formula & space group & method & E$_{hull}$ [meV atom⁻¹] & atomization energy per atom [eV atom⁻¹] & calculated density [g/cm³] \\
\hline
orthorhombic Sr$_2$Fe(CN)$_2$ & Ibam, No. 72 & r2SCAN & 8 & 5.33 & 4.70 \\
KNaMoO4 & P21/m & r2SCAN & 58 & 4.91 & 2.95 \\
orthorhombic CsSr$_2$Cl$_5$ & Immm, No. 71 & r2SCAN+rVV10 & 28 & 4.18 & 3.29 \\
HfTi6In & Amm2 & r2SCAN & 82 & 4.63 & 6.51 \\